Simulation summary

Compound; Space group; Case; Theory; Remark; Result; lab value
Cs2HfBr4I2; I4/mmm; -; r2SCAN; doubtful; hole mass (harmonic mean over directions) 1.106 m_e; -
MgTiN2; R-3m; -; an optimally tuned hybrid (PBE-based); -; "theoretical excess of the least direct gap over the band gap, by the optimally tuned hybrid 1.19 eV; tuned share of exact exchange at short range 14.4 %; spread of the Wannier function that it's tuned on 1.71 Å²"; -
SrIn5; P6/mmm; -; r2SCAN; -; volume 27.8 Å³ per atom; -
Sr3Cu4Sb4; Immm; -; r2SCAN; -; "states at the Fermi level per eV per atom of its element (Sr 4d) 0.11; states at the Fermi level per eV per atom of its element (Cu 3d) 0.061; states at the Fermi level per eV per atom of its element (Sb 5s) 0.011; states at the Fermi level per eV per atom of its element (Sb 5p) 0.21"; -
Ca2Ge(PO4)2·2H2O; P-1; -; r2SCAN; -; "quadrupole coupling size (Ge) 18.9 MHz; highest NQR line (Ge) 3.02 MHz; field gradient Vzz (P) -1.84 ×10²¹ V/m²; field gradient's asymmetry (P) 0.64"; -
C12H19NOZn; P-1; -; r²SCAN+rVV10 shifted to the HSE06 gap; -; "onset of direct absorption at 1 per μm 3.61 eV; theoretical onset above band gap 0.08 eV; onset of direct absorption at 10 per μm 4.44 eV; direct absorption at 589 nm 0.00 per μm; efficiency of an ideal solar cell 0.5 μm thick by direct absorption 0.5 %"; -
antiperovskite Ca3SnO; Pm-3m; holes; r²SCAN + spin-orbit coupling; The undoped crystal's own electrons and holes change the coefficient by 10 μV/K or more up to 10¹⁸ per cm³ at 300 K, up to 10¹⁹ at 600 K and up to 10¹⁹ at 900 K, and the second set's often at heavier doping and lower temperature too. Those values hang on the gap, and on giving electrons and holes the same relaxation time. r2SCAN usually makes a gap too narrow. HSE06 gives these bands a gap of 0.23 eV; "Seebeck coefficient at 600 K (doping 1e+18 per cm³) 5 μV/K; Seebeck coefficient at 600 K (doping 1e+19 per cm³) 106 μV/K; Seebeck coefficient at 600 K (doping 1e+20 per cm³) 89 μV/K"; -
ytterbium (Yb); Fm-3m; -; r2SCAN; -; bulk modulus 21 GPa; bulk modulus = 13.3 GPa (298 K)
Sr2STe; P4/mmm; on the lattice of Ba2STe; vdW-DF3-opt1; -; theoretical smallest direct gap 2.130 eV; -
La2Pt2Ga; C2/c; -; r2SCAN; -; "mean Bader basin volume (La) 22.0 Å³; mean Bader basin volume (Pt) 25.0 Å³; mean Bader basin volume (Ga) 20.2 Å³"; -
Ho2SiO4Se; Pbcm; -; r2SCAN; 4f levels left out; "energy above hull 0.0 meV/atom; density 7.54 g/cm³"; Ho2SiO4Se (phase not stated): density = 7.399 g/cm³ (X-ray density)
SrCaYBiO6; P-1; -; r2SCAN; -; "rms displacement at 298 K (Sr, a) 0.083 Å; rms displacement at 298 K (Sr, b) 0.081 Å; rms displacement at 298 K (Sr, c) 0.082 Å; rms displacement at 298 K (Ca, a) 0.095 Å; rms displacement at 298 K (Ca, b) 0.089 Å; rms displacement at 298 K (Ca, c) 0.123 Å"; -